compound; space group; case; method; room-temperature width of the acceptor's emission band [eV]; defect's Huang-Rhys factor
CdBe3Te4; Pmn21; Sb on Te's site; the study of a defect (r2SCAN+rVV10, along one configuration coordinate); 0.29; 7.6